Simulation summary

compound; symmetry; method; conventional cell volume (24 atoms) [Å³]
ScIrO4; P2_1/c; r2SCAN+rVV10; 264.4